1. tetradymite Bi₂Te₂S, (0001) slab: band alignment in G0W0 (on r²SCAN's bands) surface ionization energy (G0W0) 5.61 eV, surface G0W0 electron affinity 4.92 eV, hole barrier height Φh from CdTe (G0W0, most stable facet) -0.68 eV, limiting energy barrier from CdTe calculated with one-shot GW -0.68 eV, G0W0 conduction band offset relative to CdTe for the most stable surface -0.43 eV
2. orthorhombic lanthanum lutetium oxide, (100) slab: band alignment in G0W0 (on r²SCAN's bands) surface ionization energy (G0W0) 6.98 eV, surface G0W0 electron affinity -1.04 eV, height of the G0W0 conduction band minimum above the proton reduction level at pH 7 5.06 eV, hole driving force for water oxidation (G0W0, pH 7) 1.72 eV, limiting driving force for water splitting at pH 7 on the most stable surface (G0W0) 1.72 eV